DFT results

- InHf2N (space group #194), He interstitial: r²SCAN binding energy of an extra helium atom to the host lattice -3.10 eV, volume change on inserting one He atom 5.3 Å3, change in total magnetization of the cell upon insertion of one He atom 0.00 Bohr magnetons